Calculated properties

| Formula | Symmetry | System | Method | Remark | Result |
|---|---|---|---|---|---|
| Al2Sc2YN5 | #12 | +1% biaxial strain in the (001) plane | DFT (PBEsol) | doubtful | electron effective mass 0.37 m_e |
| AuTiHf2N | #123 | - | DFT (r2SCAN) | - | absorption of a small sphere in water (400 to 700 nm) 14 μm²/μm³; absorption of a small sphere in water (700 to 1350 nm) 4.2 μm²/μm³ |
| CuMgNaH4 | #11 | - | DFT (r2SCAN) | - | electron mass (at 18° from c) 0.44 m_e; electron mass (at 18° from the normal to the bc plane) 0.59 m_e; electron mass (along b) 0.75 m_e |
| InO3H3 | #148 | - | DFT (r2SCAN) | - | nearest neighbours (O–H) 0.98 Å; nearest neighbours (In–O) 2.16 Å |
| CmPtP | #187 | - | DFT (r2SCAN) | - | sizes of spin moments (with spin-orbit coupling, Cm) 6.71 μB; net spin moment (with spin-orbit coupling) 6.98 μB per formula unit |
| Fe3As2O8 | P-1 | +2% biaxial strain in the (001) plane | DFT (PBEsol) | - | density of states within about 0.4 eV of the Fermi level 0.535 states/eV per atom; spin polarisation near the Fermi level -98.35 %; largest spin moment on one atom 3.445 μB; energy relative to the unstrained cell 4.952 meV/atom; mean in-plane stress, positive in tension 3.182 GPa |
| VGdO3 | #7 | - | hybrid DFT (HSE06) | - | sizes of the largest moments within atomic spheres (Gd) 6.89 μB; sizes of the largest moments within atomic spheres (V) 1.41 μB |
| Sn3Si2C3 | #42 | - | TM | - | density of states within about 0.2 eV of the Fermi level 0.565 states/eV per atom |